band alignment in G0W0 (on r2SCAN's bands) run on KScS2(10-14) surface (R-3m, No. 166) finished: surface ionisation energy by G0W0 = 5.82 eV, surface electron affinity by G0W0 at the most stable face = 2.31 eV